DFT results

r2SCAN+rVV10 with HSE06 band edges run on orthorhombic magnesium dititanate (001) deposited on cubic carbon(110) finished: valence offset (film less substrate) = -2.14 eV, conduction offset (film less substrate) = -2.99 eV
r2SCAN+rVV10 run on cubic zinc selenide (110) deposited on cubic germanium(110) finished: valence offset (film less substrate) = -1.36 eV; vs experiment: the interface of Ge with ZnSe: valence band offset 1.4 eV (in size)